Simulation summary

FeCo5O8 (space group R-3m) by r²SCAN => total spin moment per formula unit 0.00 μB
La2Y2Co (space group C2/m) by r²SCAN => total spin moment per formula unit 0.37 μB
MgMnB4 (space group Pbam) by r²SCAN => total spin moment per formula unit 0.00 μB
GaHfN2 (space group P3m1) by r²SCAN => total spin moment per formula unit 0.00 μB
Li5CrCl8 (space group Cmmm) by r2SCAN+U => total spin moment per formula unit 3.00 μB
Sr2TiReO6 (space group Fm-3m) by PBE => total spin moment per formula unit 0.00 μB
Co4Fe4Pd3PtNi4 (space group C2/m) by BEEF-vdW (remark: another spin order may be lower) => total spin moment per formula unit 22.14 μB
CuPdSe2Cl (space group Pnma) by r2SCAN+rVV10 => total spin moment per formula unit 0.00 μB
Fe2Pt (space group C2/m) by PBEsol => total spin moment per formula unit 5.71 μB
SrMgCoIn4 (space group P4/mmm) by r²SCAN => total spin moment per formula unit 0.00 μB
Mg7V8O15 (space group Immm) by r²SCAN => total spin moment per formula unit 0.00 μB
Hf5CoSn3 (space group P6_3/mcm) by PBE => total spin moment per formula unit 0.00 μB
Ag2MnSnS4 (space group I-42m) by HSE06 => total spin moment per formula unit 0.00 μB
Ti2FePd9 (space group P4/mmm) by r²SCAN (remark: other calculations of this phase find no net moment) => total spin moment per formula unit 4.54 μB
NaCuF5 (space group P21) by r²SCAN => total spin moment per formula unit 0.00 μB
CuGaOS (space group P21/c) by r²SCAN => total spin moment per formula unit 0.00 μB
ZnCo3N (space group Pm-3m) by HSE06 => total spin moment per formula unit 3.95 μB
RuSn (space group P2_13) by r²SCAN => total spin moment per formula unit 0.00 μB
GaAlSb2 (space group Pmm2) by r²SCAN => total spin moment per formula unit 0.00 μB
potassium ethanedioate (space group Cmmm) by r²SCAN => total spin moment per formula unit 0.00 μB
Zr3Pt4Si4 (space group Immm) by PBE => total spin moment per formula unit 0.00 μB
pyrochlore Cd2Re2O7 by PBEsol (remark: other calculations of this phase find no net moment) => total spin moment per formula unit 0.85 μB
RhIr6Al (space group Fm-3m) by r²SCAN => total spin moment per formula unit 0.00 μB
YOF (space group P4/n) by r²SCAN => total spin moment per formula unit 0.00 μB